First-principles data

r2SCAN gives orthorhombic Al2PAs (space group Pmn21, No. 31) a conventional cell volume (8 atoms) of 173.4 Å³ and a volume per atom of 21.68 Å³. PBEsol gives tetragonal Ru2MoNb3 (space group P4/mmm, No. 123) a unit cell volume of 94.57 Å³ and a number of formula units Z of 1. PBE gives W2N (space group P-31m) a unit-cell volume (Z = 3) of 112.3 Å³. MACE-MPA-0 (machine-learned potential) predicts that Mg2SiGeAs4 (space group I-4) has a volume of the unit cell of 396.4 Å³ and a number of formula units Z of 2. PBE predicts that Bi3YLu2O9 (space group P31m) has a unit cell volume of 217.0 Å³ and a number of formula units Z of 1. r2SCAN predicts that NdCoC2 (space group Amm2) has a volume of the unit cell of 103.8 Å³ and a number of formula units Z of 2. r2SCAN+U predicts that triclinic Cs3CoO5 (space group P-1, No. 2) has a cell volume V (Z = 2) of 401.9 Å³. r2SCAN+rVV10 predicts that trigonal V2Tl4O7 (space group P-3m1, No. 164) has a cell volume (13 atoms) of 230.0 Å³. SevenNet-0 (machine-learned potential) gives Li3HF2 (space group Immm) a volume of the unit cell of 99.72 Å³ and a number of atoms in the cell of 12. r2SCAN+rVV10 gives monoclinic In2PbI2Cl2 (space group C2/m, No. 12) a cell volume of 486.5 Å³ and a number of atoms in the cell of 14. PBE predicts that monoclinic Na5KO3 (space group P21/m, No. 11) has a unit-cell volume of 286.9 Å³ and a number of atoms in the cell of 18. HSE06 gives tetragonal Zn4Cu3Ti (space group P4/mmm, No. 123) a volume of the unit cell (Z = 1) of 109.9 Å³. HSE06 predicts that Hf3Ru3Ge2Si (space group P-62m) has a conventional cell volume of 142.4 Å³ and a number of atoms in the cell of 9. SCAN+rVV10 predicts that tetragonal BiMg4Se2Cl (space group I4/mmm, No. 139) has a cell volume V of 353.3 Å³ and a number of formula units Z of 2. r2SCAN+rVV10 gives hexagonal NbAgSe2 (space group P63mc, No. 186) a volume of the unit cell (8 atoms) of 163.8 Å³. PBEsol predicts that hexagonal MoTiN2 (space group P-6m2, No. 187) has a volume of the unit cell (Z = 1) of 38.63 Å³. r2SCAN gives monoclinic Bi7Pa3Y4 (space group C2/m, No. 12) a unit cell volume (Z = 2) of 898.2 Å³ and a volume per atom of 32.08 Å³. vdW-DF-cx gives avicennite (Tl2O3) a unit cell volume of 1203 Å³ and a number of formula units Z of 16. MS-B86bl gives tetragonal SnCdLi2Se4 (space group I-42m, No. 121) a unit cell volume (Z = 2) of 433.2 Å³. r2SCAN gives TiO2 (space group Fd-3m) a unit-cell volume (24 atoms) of 581.3 Å³ and a volume per atom of 24.22 Å³. HSE06 gives orthorhombic Ni4YSi (space group Cmmm, No. 65) a unit-cell volume (Z = 2) of 159.9 Å³. r2SCAN predicts that Fe2MoAl (space group Fm-3m) has a conventional cell volume of 207.5 Å³, a number of atoms in the cell of 16 and a volume per atom of 12.97 Å³. SevenNet-l3i5+D3(BJ) (machine-learned potential) predicts that monoclinic LaSeO3F (space group P21/m, No. 11) has a conventional cell volume of 230.7 Å³ and a number of formula units Z of 2. r2SCAN+U+rVV10 gives monoclinic InFe2Cl8 (space group Cm, No. 8) a volume of the conventional unit cell (Z = 2) of 577.7 Å³. r2SCAN predicts that tetragonal CuPtMg4 (space group I422, No. 97) has a cell volume V (12 atoms) of 217.8 Å³. MACE-MPA-0 (machine-learned potential) gives stishovite (SiO2) (space group P42/mnm) a cell volume V (Z = 2) of 48.73 Å³. r2SCAN gives kiddcreekite (WSnCu6S8) a volume of the unit cell of 1262 Å³ and a number of atoms in the cell of 64. PBE predicts that orthorhombic IrHf2Ge (space group Amm2, No. 38) has a unit-cell volume (Z = 2) of 149.6 Å³. PBEsol gives PdCoGe (space group P63/mmc) (remark: not the ground state) a unit-cell volume of 78.97 Å³ and a number of atoms in the cell of 6. LDA gives tetragonal AlLaSrO4 (space group I4mm, No. 107) a unit-cell volume of 170.6 Å³ and a number of atoms in the cell of 14. SevenNet-l3i5 (machine-learned potential) predicts that tetragonal Au2Co4Mn2N (space group I4/mmm, No. 139) has a unit cell volume of 224.5 Å³ and a number of formula units Z of 2. PBEsol predicts that CoCrSi2 (space group P21) has a volume of the conventional unit cell of 89.79 Å³, a number of formula units Z of 2 and a volume per atom of 11.22 Å³.